{"formula": "hexagonal YNi₃Ga₂ intermetallic", "sg": "P6/mmm, No. 191", "xc": "DFT (r2SCAN)", "remark": "metallic, and in good metals electrons carry most of the heat", "electronic part of the thermal conductivity at 300 K derived from the electrical resistivity via the W–F law [W/mK]": 33, "Pugh ratio (K/G)": 2.15, "longitudinal sound velocity [km s⁻¹]": 5.44, "transverse speed of sound [km s⁻¹]": 2.92, "average acoustic velocity [km s⁻¹]": 3.26, "Debye temperature TD [K]": 396, "minimum lattice contribution to the thermal conductivity [W/mK]": 1.0}